DFT (r2SCAN) run on calcium hafnium phosphide (CaHf2P3) (P-3m1) finished: absorptive part ε2 of the interband dielectric function averaged from 800 to 2500 nm = 13
r²SCAN shifted to the HSE06 gap run on ErP5O14 (Pnma) finished: n∞ = 1.61, high-frequency dielectric constant ε∞ = 2.60, refractive index n (λ = 589 nm) = 1.62, long-wavelength birefringence = 0.022, birefringence at 589 nm = 0.023, constringence = 82
DFT (r2SCAN) run on TiMnFe4 intermetallic (F-43m), (110) slab finished: surface energy σ = 2.30 J/m2
rVV10 run on S3 Se1 Sn1 Zr1 (Cm), 2D sheet, 1 layer (remark: doubtful: the smearing may have much effect on the result) finished: surface ionization energy = 6.41 eV